At the hybrid DFT (HSE06) level, Ba2HfTiO6 (P4mm) shows a high-frequency dielectric constant of 4.46, a refraction index of 2.11, a refractive index anisotropy (Δn) of 0.048, a reflectance in the transparent region below the gap of 0.128 and an αe of 17.6 Å³ per formula unit.